First-principles data

Calculations on p-type transport in YSeO3F in P2_1/c with r²SCAN + spin-orbit coupling yield a (PF/τ)_max (300 K) of 15 ×10¹⁰ W/(m K² s), a (PF/τ)_max (600 K) of 19 ×10¹⁰ W/(m K² s) and a (PF/τ)_max (900 K) of 19 ×10¹⁰ W/(m K² s).
Calculations on negative charge carriers (e⁻) in AlGaZnSe4 in I-4 with r²SCAN + spin-orbit coupling yield a peak τ-scaled power factor σS²/τ at 300 K under the constraint abs(S) ≥ 100 μV K⁻¹ of 1.8 ×10¹⁰ W/(m K² s) and a peak τ-scaled power factor σS²/τ at 600 K under the constraint abs(S) ≥ 100 μV K⁻¹ of 5.7 ×10¹⁰ W/(m K² s).
With HSE06, we obtain for p-type transport in Bi2HoO4Cl in P4/mmm a peak τ-scaled power factor σS²/τ at 300 K under the constraint abs(S) ≥ 100 μV K⁻¹ of 9.8 ×10¹⁰ W/(m K² s).
Calculations on negative charge carriers (e⁻) in diindium pentatelluride in I4/m with HSE06 + spin-orbit coupling yield a (PF/τ)_max (300 K) of 22 ×10¹⁰ W/(m K² s), a (PF/τ)_max (600 K) of 61 ×10¹⁰ W/(m K² s) and a (PF/τ)_max (900 K) of 89 ×10¹⁰ W/(m K² s).
With r²SCAN + spin-orbit coupling, we obtain for p-type transport in zinc rhodium oxide in Fd-3m (remark: The undoped crystal's own electrons and holes change the coefficient by 10 μV/K or more up to 10¹⁸ per cm³ at 900 K, and the second set's often at heavier doping and lower temperature too. Those values hang on the gap, and on giving electrons and holes the same relaxation time. r2SCAN usually makes a gap too narrow. HSE06 gives these bands a gap of 2.92 eV) a (PF/τ)_max (300 K) of 28 ×10¹⁰ W/(m K² s), a (PF/τ)_max (600 K) of 35 ×10¹⁰ W/(m K² s) and a (PF/τ)_max (900 K) of 31 ×10¹⁰ W/(m K² s).
Calculations on p-type transport in RuAsTe in P2_1/c with r²SCAN + spin-orbit coupling (remark: The undoped crystal's own electrons and holes change the coefficient by 10 μV/K or more up to 10¹⁹ per cm³ at 900 K, and the second set's often at heavier doping and lower temperature too. Those values hang on the gap, and on giving electrons and holes the same relaxation time. r2SCAN usually makes a gap too narrow. HSE06 gives these bands a gap of 1.60 eV) yield a (PF/τ)_max (300 K) of 25 ×10¹⁰ W/(m K² s), a (PF/τ)_max (600 K) of 45 ×10¹⁰ W/(m K² s) and a (PF/τ)_max (900 K) of 49 ×10¹⁰ W/(m K² s).
With HSE06 + spin-orbit coupling, we obtain for negative charge carriers (e⁻) in enargite-type Cu3SbS4 a (PF/τ)_max (300 K) of 8.9 ×10¹⁰ W/(m K² s), a (PF/τ)_max (600 K) of 20 ×10¹⁰ W/(m K² s) and a (PF/τ)_max (900 K) of 28 ×10¹⁰ W/(m K² s).
With HSE06 + spin-orbit coupling, we obtain for negative charge carriers (e⁻) in Zn2LiRbO3 in P4_2/mnm a (PF/τ)_max (300 K) of 2.4 ×10¹⁰ W/(m K² s), a (PF/τ)_max (600 K) of 6.6 ×10¹⁰ W/(m K² s) and a (PF/τ)_max (900 K) of 12 ×10¹⁰ W/(m K² s).
With HSE06 + spin-orbit coupling, we obtain for p-type transport in Ta2Ca3O8 in C2/c a (PF/τ)_max (300 K) of 14 ×10¹⁰ W/(m K² s), a (PF/τ)_max (600 K) of 16 ×10¹⁰ W/(m K² s) and a (PF/τ)_max (900 K) of 15 ×10¹⁰ W/(m K² s).
Calculations on negative charge carriers (e⁻) in AlSiCN in P3m1 with r²SCAN + spin-orbit coupling yield a (PF/τ)_max (300 K) of 23 ×10¹⁰ W/(m K² s), a (PF/τ)_max (600 K) of 59 ×10¹⁰ W/(m K² s) and a (PF/τ)_max (900 K) of 100 ×10¹⁰ W/(m K² s).
With HSE06 + spin-orbit coupling, we obtain for holes in ZnBe2Se3 in Cc a peak τ-scaled power factor σS²/τ at 600 K under the constraint abs(S) ≥ 100 μV K⁻¹ of 24 ×10¹⁰ W/(m K² s).
Calculations on negative charge carriers (e⁻) in neodymium oxytelluride in I4/mmm with HSE06 yield a (PF/τ)_max (300 K) of 14 ×10¹⁰ W/(m K² s), a (PF/τ)_max (600 K) of 28 ×10¹⁰ W/(m K² s) and a (PF/τ)_max (900 K) of 41 ×10¹⁰ W/(m K² s).
With HSE06 + spin-orbit coupling, we obtain for p-type transport in PtSe4 in P2_1/c a (PF/τ)_max (300 K) of 4.1 ×10¹⁰ W/(m K² s), a (PF/τ)_max (600 K) of 12 ×10¹⁰ W/(m K² s) and a (PF/τ)_max (900 K) of 21 ×10¹⁰ W/(m K² s).
Calculations on p-type transport in SbS2 in C2/m with r²SCAN + spin-orbit coupling yield a peak τ-scaled power factor σS²/τ at 300 K under the constraint abs(S) ≥ 100 μV K⁻¹ of 11 ×10¹⁰ W/(m K² s).
Calculations on negative charge carriers (e⁻) in Zr3Ba2O8 in C2/m with r²SCAN + spin-orbit coupling yield a (PF/τ)_max (300 K) of 7.8 ×10¹⁰ W/(m K² s), a (PF/τ)_max (600 K) of 25 ×10¹⁰ W/(m K² s) and a (PF/τ)_max (900 K) of 38 ×10¹⁰ W/(m K² s).
With r²SCAN + spin-orbit coupling, we obtain for electrons in BiSbS3 in Pnma (remark: The undoped crystal's own electrons and holes change the coefficient by 10 μV/K or more up to 10¹⁸ per cm³ at 900 K, and the second set's often at heavier doping and lower temperature too. Those values hang on the gap, and on giving electrons and holes the same relaxation time. r2SCAN usually makes a gap too narrow. HSE06 gives these bands a gap of 1.39 eV) a (PF/τ)_max (300 K) of 6.4 ×10¹⁰ W/(m K² s), a (PF/τ)_max (600 K) of 13 ×10¹⁰ W/(m K² s) and a (PF/τ)_max (900 K) of 17 ×10¹⁰ W/(m K² s).
With r²SCAN + spin-orbit coupling, we obtain for p-type transport in Y13La3O24 in C2 a (PF/τ)_max (300 K) of 6.1 ×10¹⁰ W/(m K² s), a (PF/τ)_max (600 K) of 6.9 ×10¹⁰ W/(m K² s) and a (PF/τ)_max (900 K) of 7.8 ×10¹⁰ W/(m K² s).
With r²SCAN + spin-orbit coupling, we obtain for holes in CdSnSbP in Cc (remark: The undoped crystal's own electrons and holes change the coefficient by 10 μV/K or more up to 10¹⁸ per cm³ at 600 K and up to 10¹⁹ at 900 K, and the second set's often at heavier doping and lower temperature too. Those values, of which some even have their sign reversed, hang on the gap, and on giving electrons and holes the same relaxation time. r2SCAN usually makes a gap too narrow. HSE06 gives these bands a gap of 0.56 eV) a (PF/τ)_max (300 K) of 6.3 ×10¹⁰ W/(m K² s), a (PF/τ)_max (600 K) of 23 ×10¹⁰ W/(m K² s) and a (PF/τ)_max (900 K) of 43 ×10¹⁰ W/(m K² s).
With HSE06 + spin-orbit coupling, we obtain for negative charge carriers (e⁻) in ZnCd2MgTe4 in I-4 a (PF/τ)_max (300 K) of 1.4 ×10¹⁰ W/(m K² s), a (PF/τ)_max (600 K) of 3.9 ×10¹⁰ W/(m K² s) and a (PF/τ)_max (900 K) of 11 ×10¹⁰ W/(m K² s).
With HSE06 + spin-orbit coupling, we obtain for negative charge carriers (e⁻) in cadmium hexacyanoosmate(II) in P-31m a peak τ-scaled power factor σS²/τ at 300 K under the constraint abs(S) ≥ 100 μV K⁻¹ of 3.3 ×10¹⁰ W/(m K² s).
Calculations on negative charge carriers (e⁻) in parakeldyshite (ZrNa2Si2O7) with r²SCAN + spin-orbit coupling yield a (PF/τ)_max (300 K) of 2.6 ×10¹⁰ W/(m K² s), a (PF/τ)_max (600 K) of 4.5 ×10¹⁰ W/(m K² s) and a (PF/τ)_max (900 K) of 5.4 ×10¹⁰ W/(m K² s).
With r²SCAN + spin-orbit coupling, we obtain for negative charge carriers (e⁻) in ZnHgSe2 in Cm (remark: The undoped crystal's own electrons and holes change the coefficient by 10 μV/K or more up to 10¹⁸ per cm³ at 900 K, and the second set's often at heavier doping and lower temperature too. Those values hang on the gap, and on giving electrons and holes the same relaxation time. r2SCAN usually makes a gap too narrow. HSE06 gives these bands a gap of 0.84 eV) a (PF/τ)_max (300 K) of 0.81 ×10¹⁰ W/(m K² s), a (PF/τ)_max (600 K) of 2.3 ×10¹⁰ W/(m K² s) and a (PF/τ)_max (900 K) of 4.4 ×10¹⁰ W/(m K² s).
With r²SCAN + spin-orbit coupling, we obtain for holes in HfTiO4 in P2/c a (PF/τ)_max (300 K) of 14 ×10¹⁰ W/(m K² s), a (PF/τ)_max (600 K) of 39 ×10¹⁰ W/(m K² s) and a (PF/τ)_max (900 K) of 54 ×10¹⁰ W/(m K² s).
Calculations on electrons in CdS in P63mc with r²SCAN + spin-orbit coupling yield a (PF/τ)_max (300 K) of 1.6 ×10¹⁰ W/(m K² s), a (PF/τ)_max (600 K) of 4.3 ×10¹⁰ W/(m K² s) and a (PF/τ)_max (900 K) of 8.0 ×10¹⁰ W/(m K² s).